Calculated properties

Q: What does r2SCAN with HSE06 band edges give for a missing zirconium atom in O₁₂Sr₄TiZr₃ (P1̄) (site 1b at 0 0 0.5) (remark: further charges may be stable)?
A: The zero-phonon line (ZPL) for electron capture at q = 0 is 2.70 eV and the classical barrier for nonradiative electron capture in the 0 charge state is 0.02 eV.

Task: estimate the r2SCAN with HSE06 band edges result for V on Cu's site in AgCuHgGeS4 (I-4) (remark: further charges may be stable).
Answer: ZPL (h⁺ capture at q = +1) 0.84 eV, reorganisation energy λ for hole capture by a centre of charge +1 0.32 eV, average phonon energy ⟨ħω⟩ for hole trapping at a defect of charge +1 27 meV, HR factor S, lower limit (h⁺ capture, charge state +1) 12.0, classical activation energy for non-radiative capture of a hole by the defect with charge +1 0.21 eV and free-to-bound emission peak (radiative hole capture, initial q = +1) 0.52 eV